First-principles data

orthorhombic K5ScO4 (space group Pmmn, orthorhombic) / r2SCAN shifted to the HSE06 gap / static index of refraction (electronic only): 1.65 / optical permittivity ε_opt: 2.71 / refractive index at 589 nm: 1.68 / Δn (long-wavelength limit): 0.027 / birefringence Δn at 589 nm: 0.030 / Abbe value: 29
hexagonal Fe(IO3)3 (space group P63, hexagonal) / r2SCAN shifted to the HSE06 gap / static index of refraction (electronic only): 2.01 / optical permittivity ε_opt: 4.05 / refractive index at 589 nm: 2.07 / Δn (long-wavelength limit): 0.168 / birefringence Δn at 589 nm: 0.189 / Abbe value: 23
orthorhombic Cs3Pb2Br3Cl4 (space group Immm, orthorhombic) / r2SCAN shifted to the HSE06 gap + SOC / static index of refraction (electronic only): 1.95 / optical permittivity ε_opt: 3.81 / refractive index at 589 nm: 2.14 / Δn (long-wavelength limit): 0.128 / birefringence Δn at 589 nm: 0.281 / optical absorption edge at 1 μm⁻¹ (direct transitions only): 1.84 eV
tetragonal CsRbCa2P2 (space group P4mm, tetragonal) / r2SCAN+rVV10 shifted to the HSE06 gap / static index of refraction (electronic only): 2.31 / optical permittivity ε_opt: 5.35 / refractive index at 589 nm: 2.56 / Δn (long-wavelength limit): 0.006 / birefringence Δn at 589 nm: 0.020 / optical absorption edge at 1 μm⁻¹ (direct transitions only): 2.81 eV
monoclinic Cs6GaSb3 (space group P21/m, monoclinic) / r2SCAN+rVV10 shifted to the HSE06 gap / static index of refraction (electronic only): 2.72 / optical permittivity ε_opt: 7.41 / refractive index at 589 nm: 3.22 / Δn (long-wavelength limit): 0.422 / birefringence Δn at 589 nm: 0.739 / optical absorption edge at 1 μm⁻¹ (direct transitions only): 1.48 eV
monoclinic C3H3KO3 (space group P21/c, monoclinic) / r2SCAN+rVV10 shifted to the HSE06 gap / static index of refraction (electronic only): 1.53 / optical permittivity ε_opt: 2.34 / refractive index at 589 nm: 1.55 / Δn (long-wavelength limit): 0.179 / birefringence Δn at 589 nm: 0.192 / Abbe value: 50
Er2CuGe4O12 (space group P-1) / r2SCAN shifted to the HSE06 gap / static index of refraction (electronic only): 1.74 / optical permittivity ε_opt: 3.02 / refractive index at 589 nm: 1.76 / Δn (long-wavelength limit): 0.065 / birefringence Δn at 589 nm: 0.070 / Abbe value: 57
orthorhombic YAl2CmO6 (space group Imm2, orthorhombic) / r2SCAN shifted to the HSE06 gap / static index of refraction (electronic only): 1.98 / optical permittivity ε_opt: 3.93 / refractive index at 589 nm: 2.01 / Δn (long-wavelength limit): 0.045 / birefringence Δn at 589 nm: 0.047 / Abbe value: 53
C6H9N5O4 (space group P-1) / r2SCAN+rVV10 shifted to the HSE06 gap / static index of refraction (electronic only): 1.67 / optical permittivity ε_opt: 2.80 / refractive index at 589 nm: 1.70 / Δn (long-wavelength limit): 0.344 / birefringence Δn at 589 nm: 0.374 / Abbe value: 37
monoclinic KPuO4 (space group C2/c, monoclinic) / r2SCAN shifted to the HSE06 gap / static index of refraction (electronic only): 2.07 / optical permittivity ε_opt: 4.29 / refractive index at 589 nm: 2.18 / Δn (long-wavelength limit): 0.202 / birefringence Δn at 589 nm: 0.232 / Abbe value: 12
Bi2PaMoO8 (space group Cmmm) / r2SCAN shifted to the HSE06 gap / static index of refraction (electronic only): 2.41 / optical permittivity ε_opt: 5.79 / refractive index at 589 nm: 2.64 / Δn (long-wavelength limit): 0.227 / birefringence Δn at 589 nm: 0.224 / optical absorption edge at 1 μm⁻¹ (direct transitions only): 2.30 eV
Ba2InO3I (space group P4/nmm) / r2SCAN shifted to the HSE06 gap + SOC / static index of refraction (electronic only): 2.04 / optical permittivity ε_opt: 4.15 / refractive index at 589 nm: 2.11 / Δn (long-wavelength limit): 0.030 / birefringence Δn at 589 nm: 0.047 / optical absorption edge at 1 μm⁻¹ (direct transitions only): 2.96 eV
rhombohedral PbMg3(CO3)4 (space group R32, rhombohedral) / r2SCAN shifted to the HSE06 gap + SOC / static index of refraction (electronic only): 1.75 / optical permittivity ε_opt: 3.05 / refractive index at 589 nm: 1.77 / Δn (long-wavelength limit): 0.184 / birefringence Δn at 589 nm: 0.195 / Abbe value: 43
monoclinic Na2NiRh2S6 (space group C2/m, monoclinic) / r2SCAN shifted to the HSE06 gap / static index of refraction (electronic only): 3.29 / optical permittivity ε_opt: 10.8 / refractive index at 589 nm: 3.62 / Δn (long-wavelength limit): 0.861 / birefringence Δn at 589 nm: 2.310 / optical absorption edge at 1 μm⁻¹ (direct transitions only): 1.56 eV
rhombohedral K2SrBe2F8 (space group R-3m, rhombohedral) / r2SCAN shifted to the HSE06 gap / static index of refraction (electronic only): 1.42 / optical permittivity ε_opt: 2.00 / refractive index at 589 nm: 1.42 / Δn (long-wavelength limit): 0.008 / birefringence Δn at 589 nm: 0.008 / Abbe value: 130
HfZrO4 (space group P-1) / r2SCAN shifted to the HSE06 gap / static index of refraction (electronic only): 2.09 / optical permittivity ε_opt: 4.37 / refractive index at 589 nm: 2.13 / Δn (long-wavelength limit): 0.075 / birefringence Δn at 589 nm: 0.081 / Abbe value: 44